FeCo$_2$Ni$_2$ (Cmmm) was studied in r²SCAN, where its total magnetic moment per formula unit equals 8.01 μ_B. Within r2SCAN+U, LiFe$_5$O$_8$ (R$\bar{3}$m) is found to have a total magnetic moment per formula unit of 5.00 μ_B. FeZn (P4/mmm) was studied in r²SCAN, where its total magnetic moment per formula unit equals 2.53 μ_B. LaScSe$_3$ (Pnma) was studied in HSE06, where its total magnetic moment per formula unit equals 0.00 μ_B. Ta$_5$Si$_3$N (P6$_3$/mcm) was studied in r²SCAN, where its total magnetic moment per formula unit equals 0.00 μ_B. 2H-VTe$_2$ was studied in r2SCAN+rVV10 (remark: other calculations of this phase find no net moment), where its total magnetic moment per formula unit equals 1.00 μ_B. ScNbO$_4$ (P2$_1$/c) was studied in HSE06, where its total magnetic moment per formula unit equals 0.00 μ_B. Within r2SCAN+U, NiFeInO$_4$ (P2$_1$/m) is found to have a total magnetic moment per formula unit of 0.00 μ_B. Within r²SCAN, NbVW$_2$O$_{10}$ (C2) (remark: another spin order may be lower) is found to have a total magnetic moment per formula unit of 2.00 μ_B. ZrNiSi (Pnma) was studied in r²SCAN, where its total magnetic moment per formula unit equals 0.00 μ_B. Within PBE, Lu$_2$TeO$_6$ (P4$_2$/mnm) is found to have a total magnetic moment per formula unit of 0.00 μ_B. Within r²SCAN, In$_3$AsSe$_2$ (Immm) is found to have a total magnetic moment per formula unit of 0.00 μ_B. Within r2SCAN+rVV10, Na2LiYBi2 (P-4m2) is found to have a total magnetic moment per formula unit of 0.00 μ_B. Within PW91, MnLi2Sn (Fm-3m) (remark: other calculations of this phase find no net moment) is found to have a total magnetic moment per formula unit of 4.30 μ_B. Within r²SCAN, VSCl (I41md) is found to have a total magnetic moment per formula unit of 2.00 μ_B. Within r²SCAN, SnVO4 (Cmmm) (remark: the magnetic order is undecided) is found to have a total magnetic moment per formula unit of 1.00 μ_B. IrSbTe (P213) was studied in optB86b-vdW, where its total magnetic moment per formula unit equals 0.00 μ_B. Ru$_3$Cu$_2$Co$_2$ (C2/m) was studied in MS1 (remark: another spin order may be lower), where its total magnetic moment per formula unit equals 3.71 μ_B. VSbO$_4$ (I4$_1$md) was studied in PBE, where its total magnetic moment per formula unit equals 0.00 μ_B. Within r2SCAN+U, NaMnFeO$_3$ (P1) is found to have a total magnetic moment per formula unit of 0.00 μ_B. Within PBEsol, MnCo6Pt (P4/mmm) (remark: doubtful; another spin order may be lower) is found to have a total magnetic moment per formula unit of 5.3 μ_B. Within r²SCAN, KLi$_2$AlF$_6$ (P6$_3$22) is found to have a total magnetic moment per formula unit of 0.00 μ_B. Ru$_2$CoPtNi$_2$Al$_6$ (I4mm) was studied in PBEsol, where its total magnetic moment per formula unit equals 0.37 μ_B. BaGe (I4$_1$/amd) was studied in r2SCAN+rVV10, where its total magnetic moment per formula unit equals 0.00 μ_B.